With BLYP, we obtain for CuNiRhSc (F-43m, #216) a volume of the unit cell of 237.2 Å³ and a number of formula units Z of 4. Calculations on MoTbO4Cl (C2/m, #12) with r²SCAN yield a volume of the unit cell of 487.2 Å³ and a number of formula units Z of 4. Calculations on OsMgO4 (Cmmm, #65) with r²SCAN+D3(BJ) yield a volume of the unit cell of 128.8 Å³, a number of atoms in the cell of 12 and a volume per atom of 10.74 Å³. Calculations on Fe2BaS3 (Cmcm, #63) with r²SCAN+rVV10 yield a volume of the unit cell of 527.5 Å³ and a number of atoms in the cell of 24. Calculations on perovskite cerium scandate with r²SCAN yield a volume of the unit cell (Z = 4) of 262.6 Å³. Calculations on Mg2Ga2Te2S3 (P-3m1) with r²SCAN+rVV10 yield a volume of the unit cell (9 atoms) of 215.1 Å³. With GGA-PBEsol, we obtain for CuNi2Co (P4/mmm, #123) a volume of the unit cell of 42.36 Å³ and a number of formula units Z of 1. Calculations on In3SbPAs (P3m1, #156) with GGA-PBE yield a volume of the unit cell (Z = 1) of 184.5 Å³. Calculations on GaAl3Sb2As2 (Fmm2, #42) with PET-OMat-S (machine-learned potential) yield a volume of the unit cell of 857.5 Å³ and a number of formula units Z of 4. With r²SCAN, we obtain for HfRb2O3 (Cmcm, #63) a volume of the unit cell (24 atoms) of 464.2 Å³ and a volume per atom of 19.34 Å³. With GGA-PBEsol, we obtain for ThOs2Ge2 (I4/mmm) a volume of the unit cell of 180.3 Å³ and a number of atoms in the cell of 10. With GGA-PBEsol, we obtain for Li6H5F (C2/m, #12) a volume of the unit cell (24 atoms) of 190.8 Å³. Calculations on Hf2Rh5Ga (Pbam) with r²SCAN yield a volume of the unit cell (16 atoms) of 241.1 Å³ and a volume per atom of 15.07 Å³. Calculations on TiMg2B4 (R-3m, #166) with r²SCAN yield a volume of the unit cell (hexagonal axes, 21 atoms) of 226.4 Å³. With r²SCAN, we obtain for NbRuCoGa (F-43m) a volume of the unit cell (Z = 4) of 223.7 Å³. Calculations on Au4ZnIn2Sn3 (P3m1) with r²SCAN yield a volume of the unit cell (Z = 1) of 227.1 Å³ and a volume per atom of 22.71 Å³. With r²SCAN, we obtain for Ti4HfP5 (R-3m, #166) a volume of the unit cell (hexagonal axes) of 480.0 Å³ and a number of formula units Z of 3. With r²SCAN, we obtain for WZrGe2Si2 (Amm2, #38) a volume of the unit cell (12 atoms) of 187.7 Å³. With r²SCAN, we obtain for bcc ruthenium metal a volume of the unit cell of 27.97 Å³ and a number of atoms in the cell of 2. Calculations on Re3Nd2Si5 (P4/mnc, #128) with r²SCAN yield a volume of the unit cell of 691.2 Å³ and a number of formula units Z of 4. Calculations on GaNb (Cmcm, #63) with PET-OMAD-S (machine-learned potential) yield a volume of the unit cell (Z = 4) of 129.7 Å³. With BEEF-vdW, we obtain for HgCu2GeSeS2Te (Cm, #8) a volume of the unit cell of 388.3 Å³ and a number of atoms in the cell of 16. With GGA-PBE, we obtain for Y3InB (Pm-3m) a volume of the unit cell of 128.6 Å³ and a number of formula units Z of 1. With LDA, we obtain for ordered AlAs0.5Sb0.5 (P-4m2, #115) a volume of the unit cell (4 atoms) of 100.8 Å³.